At the HSEsol level, CrRuIrGa (space group R3m) (uniaxially strained by -1% along [1-100]) shows a net magnetic moment μ of 0.00 μ_B/atom. According to HSE06, tungsten on the silicon site in sinoite (Si2ON2) has a (2+/1+) double donor level above the valence band of 1.42 eV, a (2+/1+) double donor level below the conduction band of 5.17 eV, a (1+/0) donor level above the valence band of 2.91 eV, a (1+/0) donor level below the conduction band of 3.68 eV, a (0/1−) acceptor level above the valence band of 4.99 eV and a (0/1−) acceptor level below the conduction band of 1.60 eV. According to r2SCAN+rVV10, MgHg4Se5 (space group P3m1) has an average net Bader charge per Mg atom of 1.65 e, an average net Bader charge per Hg atom of 0.44 e and an average net Bader charge per Se atom of -0.68 e. At the BEEF-vdW level, aluminum on the ruthenium site in CaNi2RuO6 (space group R3) (1-in-4 replacement) shows a density of states within about 0.4 eV of the Fermi energy of 0.571 states/eV per atom, a spin polarization near the Fermi level of -5.28 %, a total magnetization of the cell of 9.255 μB and a max. atomic spin moment ms of 1.130 μB. At the SevenNet-l3i5 (machine-learned potential) level, K4Na2AsP (space group P-6m2) shows a lowest optical phonon frequency at Γ (imaginary shown as negative) of 57.92 1/cm. At the r²SCAN level, UWB4 (space group Cmmm) shows a per-atom electron population of the occupied B(2p) states of 2.4 and a centroid of the occupied B 2p PDOS (EF = 0) of -4.82 eV. According to HSE06, Y6MgS8 (space group Fm-3m) has a calculated band-gap energy of 0.00 eV. According to r2SCAN+rVV10, BaGeP2 (space group I-42d) (absolute temperature 300 K) has an upper cut-off frequency enclosing 50% of the integrated spectral thermal conductivity κ(ω) for 100 nm grains of 49 1/cm and an upper cut-off frequency enclosing 90% of the integrated spectral thermal conductivity κ(ω) for 100 nm grains of 149 1/cm.